Computed values

Nd2As4O9 (space group P-1) | r2SCAN meta-GGA (remark: 4f levels left out) | energy above the convex hull: 1 meV/atom | crystal density: 5.10 g/cm³
ReSbOF9 (space group P2_1/c) | r2SCAN+rVV10 | energy above the convex hull: 6 meV/atom | cohesive energy (E_coh): 4.17 eV atom⁻¹ | crystal density: 5.17 g/cm³ | DFT+SOC formation energy: -2.354 eV atom⁻¹
spinel magnesium indium selenide | r2SCAN+rVV10 | energy above the convex hull: 10 meV/atom | cohesive energy (E_coh): 3.47 eV atom⁻¹ | crystal density: 5.26 g/cm³
C11H15N3O7 (space group P-1) | r2SCAN+rVV10 | energy above the convex hull: 352 meV/atom | cohesive energy (E_coh): 4.60 eV atom⁻¹ | crystal density: 1.54 g/cm³
Ba2Ge2Se5 (space group Pnma) | r2SCAN+rVV10 | energy above the convex hull: 0.0 meV/atom | cohesive energy (E_coh): 4.21 eV atom⁻¹ | crystal density: 5.11 g/cm³; vs experiment: Ba2Ge2Se5 (orthorhombic): density = 5.113 g/cm³ (calculated from X-ray cell)
C8H17NO8 (space group P-1) | r2SCAN+rVV10 | energy above the convex hull: 160 meV/atom | cohesive energy (E_coh): 4.41 eV atom⁻¹ | crystal density: 1.56 g/cm³
SrZrCl6 (space group R-3) | r2SCAN+rVV10 | energy above the convex hull: 17 meV/atom | cohesive energy (E_coh): 4.41 eV atom⁻¹ | crystal density: 2.90 g/cm³; vs experiment: SrZrCl6 (phase not stated): density = 3.05 g/cm³ (298 K)
FeB12H12 (space group P-1) | r2SCAN+rVV10 | energy above the convex hull: 0.0 meV/atom | cohesive energy (E_coh): 4.49 eV atom⁻¹ | crystal density: 1.45 g/cm³
Na3Ho3HfS8 (space group R-3m) | r2SCAN meta-GGA (remark: 4f levels left out) | energy above the convex hull: 0.0 meV/atom | crystal density: 4.74 g/cm³ | DFT+SOC formation energy: -2.077 eV atom⁻¹
Fr2AgAsS4 (space group P-1) | r2SCAN+rVV10 | energy above the convex hull: 0.0 meV/atom | crystal density: 5.13 g/cm³ | DFT+SOC formation energy: -0.766 eV atom⁻¹
NiRhNbO6 (space group P4_2nm) | r2SCAN+U | energy above the convex hull: 89 meV/atom | crystal density: 6.00 g/cm³
Sr2TiGeO6 (space group Fm-3m) | r2SCAN meta-GGA | energy above the convex hull: 9 meV/atom | cohesive energy (E_coh): 5.90 eV atom⁻¹ | crystal density: 5.69 g/cm³
Zn2Ge3O8 (space group P4_332) | r2SCAN meta-GGA | energy above the convex hull: 5 meV/atom | cohesive energy (E_coh): 4.65 eV atom⁻¹ | crystal density: 5.71 g/cm³; vs experiment: density = 5.72 g/cm³ (ordered spinel, X-ray density)
Pb3ZrF10 (space group Cmcm) | r2SCAN meta-GGA | energy above the convex hull: 0.0 meV/atom | cohesive energy (E_coh): 4.76 eV atom⁻¹ | crystal density: 7.42 g/cm³ | DFT+SOC formation energy: -3.035 eV atom⁻¹
orthorhombic cesium perrhenate | r2SCAN meta-GGA | energy above the convex hull: 0.0 meV/atom | cohesive energy (E_coh): 5.32 eV atom⁻¹ | crystal density: 5.15 g/cm³ | DFT+SOC formation energy: -2.044 eV atom⁻¹; vs experiment: density = 4.99 g/cm³ (orthorhombic H0_4), formation enthalpy = -1076 kJ/mol, or -1.859 eV/atom (298 K)
high-temperature monoclinic bismuth phosphate | r2SCAN meta-GGA | energy above the convex hull: 0.0 meV/atom | cohesive energy (E_coh): 4.93 eV atom⁻¹ | crystal density: 6.19 g/cm³ | DFT+SOC formation energy: -1.998 eV atom⁻¹; vs experiment: density = 6.323 g/cm³; BiPO4 (monoclinic, P21/c): formation enthalpy = -1173 kJ/mol